1. triclinic cobalt protactinium oxide Co3PaO6 [P-1]: r2SCAN+U nearest neighbours (Co–O) 1.83 Å, nearest neighbours (Pa–O) 2.10 Å